Computed values

We ran r²SCAN+rVV10 on Mo1 S2 Se2 V1 (P$\bar{6}$m2) and found that its σ$_{abs}$/V for a small spherical nanoparticle in water at λ = 400–700 nm is 6.7 μm²/μm³ and its σ$_{abs}$/V for a small spherical nanoparticle in water at λ = 700–1350 nm is 1.1 μm²/μm³.
We ran r2SCAN on Au1 C3 Zr4 (P6$_{3}$/mmc) and found that its σ$_{abs}$/V for a small spherical nanoparticle in water at λ = 400–700 nm is 16 μm²/μm³ and its σ$_{abs}$/V for a small spherical nanoparticle in water at λ = 700–1350 nm is 5.9 μm²/μm³.
We ran r2SCAN on Al1 Mg2 Rh2 (P4/mbm) and found that its σ$_{abs}$/V for a small spherical nanoparticle in water at λ = 400–700 nm is 19 μm²/μm³ and its σ$_{abs}$/V for a small spherical nanoparticle in water at λ = 700–1350 nm is 3.5 μm²/μm³.
We ran r2SCAN on Ir4 Ni5 Si4 (I4/m) and found that its σ$_{abs}$/V for a small spherical nanoparticle in water at λ = 400–700 nm is 16 μm²/μm³ and its σ$_{abs}$/V for a small spherical nanoparticle in water at λ = 700–1350 nm is 4.5 μm²/μm³.
We ran r2SCAN on Cu3 Ga1 Pt12 (P4/mmm) and found that its σ$_{abs}$/V for a small spherical nanoparticle in water at λ = 400–700 nm is 15 μm²/μm³ and its σ$_{abs}$/V for a small spherical nanoparticle in water at λ = 700–1350 nm is 2.6 μm²/μm³.
When Be1 Ru2 Ta1 (Fm$\bar{3}$m) is calculated with r2SCAN, the σ$_{abs}$/V for a small spherical nanoparticle in water at λ = 400–700 nm is 7.8 μm²/μm³ and the σ$_{abs}$/V for a small spherical nanoparticle in water at λ = 700–1350 nm is 7.2 μm²/μm³.
We ran r2SCAN on Ba3 Ge3 In2 (Cmcm) and found that its σ$_{abs}$/V for a small spherical nanoparticle in water at λ = 400–700 nm is 11 μm²/μm³ and its σ$_{abs}$/V for a small spherical nanoparticle in water at λ = 700–1350 nm is 3.5 μm²/μm³.
We ran r2SCAN on Ga1 Mg14 Zn1 (Amm2) and found that its σ$_{abs}$/V for a small spherical nanoparticle in water at λ = 400–700 nm is 4.6 μm²/μm³ and its σ$_{abs}$/V for a small spherical nanoparticle in water at λ = 700–1350 nm is 1.2 μm²/μm³.
When Ag2 La1 (P6/mmm) is calculated with r2SCAN, the σ$_{abs}$/V for a small spherical nanoparticle in water at λ = 400–700 nm is 36 μm²/μm³ and the σ$_{abs}$/V for a small spherical nanoparticle in water at λ = 700–1350 nm is 3.5 μm²/μm³.
When Ir2 La1 (Fd$\bar{3}$m) is calculated with r2SCAN, the σ$_{abs}$/V for a small spherical nanoparticle in water at λ = 400–700 nm is 13 μm²/μm³ and the σ$_{abs}$/V for a small spherical nanoparticle in water at λ = 700–1350 nm is 2.5 μm²/μm³.
When Au2 Ca1 Ga1 Mg1 (I$\bar{4}$m2) is calculated with r2SCAN, the σ$_{abs}$/V for a small spherical nanoparticle in water at λ = 400–700 nm is 29 μm²/μm³ and the σ$_{abs}$/V for a small spherical nanoparticle in water at λ = 700–1350 nm is 3.7 μm²/μm³.
When In6 Li2 Na1 (Immm) is calculated with r2SCAN, the σ$_{abs}$/V for a small spherical nanoparticle in water at λ = 400–700 nm is 11 μm²/μm³ and the σ$_{abs}$/V for a small spherical nanoparticle in water at λ = 700–1350 nm is 3.5 μm²/μm³.
When Cu3 S1 Se1 (Ama2) is calculated with r2SCAN, the σ$_{abs}$/V for a small spherical nanoparticle in water at λ = 400–700 nm is 8.0 μm²/μm³ and the σ$_{abs}$/V for a small spherical nanoparticle in water at λ = 700–1350 nm is 21 μm²/μm³.
We ran r2SCAN on Cu2 Rh1 (P$\bar{3}$m1) and found that its σ$_{abs}$/V for a small spherical nanoparticle in water at λ = 400–700 nm is 16 μm²/μm³ and its σ$_{abs}$/V for a small spherical nanoparticle in water at λ = 700–1350 nm is 2.9 μm²/μm³.
When Ge6 Mg1 V6 (P6/mmm) is calculated with r2SCAN, the σ$_{abs}$/V for a small spherical nanoparticle in water at λ = 400–700 nm is 13 μm²/μm³ and the σ$_{abs}$/V for a small spherical nanoparticle in water at λ = 700–1350 nm is 5.7 μm²/μm³.
We ran r2SCAN on Ir2 Pd1 Zr3 (Cmmm) and found that its σ$_{abs}$/V for a small spherical nanoparticle in water at λ = 400–700 nm is 19 μm²/μm³ and its σ$_{abs}$/V for a small spherical nanoparticle in water at λ = 700–1350 nm is 4.9 μm²/μm³.